DFT results

crystal	space group	case	functional	ab-plane ρ × λ [10⁻¹⁶ Ω m²]	product of resistivity and electron mean free path along the c direction [10⁻¹⁶ Ω m²]	strain energy [meV atom⁻¹]	applied uniaxial stress (σ > 0 for tension) [GPa]
Cu	Fm-3m	+3% uniaxial strain along [111], other dimensions held	GGA-PBE	6.860	6.940	7.560	6.524